Computed values

Within r²SCAN+rVV10, the 121Sb Mössbauer effect in Sb₃TeAt₇ (space group P3m1) is found to have an isomer shift against InSb (Sb) of -7.38 mm/s, a quadrupole coupling (Sb) of 3.62 mm/s, a field gradient Vzz (Sb) of -8.25 ×10²¹ V/m² and a field gradient's asymmetry (Sb) of 0.05. Within r²SCAN, MgNpO₄ (space group Cmmm) is found to have a distance to the next valence band of its spin of 0.52 eV. Sr₆FeRu₂O₁₂ (space group C2/m) was studied in r²SCAN+U, where its magnetisation equals 0.40 T and its spin polarisation at Fermi level equals -100 %. Within r²SCAN+rVV10, Mg₂Be₈Se₇S₃(100) (space group P4̄m2) is found to have a surface energy of 0.72 J/m2. Within r²SCAN, Pd5GaSe (space group P4/mmm) is found to have a states at the Fermi level per eV per atom of its element (Pd 4d) of 0.45, a states at the Fermi level per eV per atom of its element (Ga 4s) of 0.041, a states at the Fermi level per eV per atom of its element (Ga 4p) of 0.31 and a states at the Fermi level per eV per atom of its element (Se 4p) of 0.66. Within r²SCAN, CoNiCu₂ (space group P6̄m2) (remark: the magnetic order is undecided) is found to have a net magnetic moment of 0.53 μB/atom. MnH₂I₅ (space group P1) was studied in r²SCAN+U+rVV10, where its electron mass (at 19° from b) equals 0.58 m_e and its electron mass (at 7° from c) equals 5.0 m_e. a Lu₃Re electrode on a-HfO₂ was studied in r²SCAN (remark: a learned potential made the glass), where its work function of the parted electrode equals 3.09 eV and its unrelaxed work of separation equals 3.78 J/m². K2Li4SbAs (space group Pmm2) (+1.5% biaxial strain in the (001) plane) was studied in MACE-MPA-0 (machine-learned potential), where its volume equals 26.2 Å³/atom. VNiSb (space group Pnma) was studied in r²SCAN, where its volume equals 15.8 Å³/atom. Sr₆La₃Cu₃Ti₃O₂₀ (space group Cm) was studied in r²SCAN, where its volume equals 13.0 Å³/atom. Within r²SCAN and r²SCAN+rVV10, Cd₄TeSe₃ (space group Pmm2) (remark: signs depend on the cell's orientation) is found to have a Pockels coefficient (r42) of 4.33 pm/V, a Pockels coefficient (r51) of -4.22 pm/V, a Pockels coefficient (r23) of 4.18 pm/V, a Pockels coefficient (r13) of -4.13 pm/V and a Pockels coefficient (r33) of 0.04 pm/V.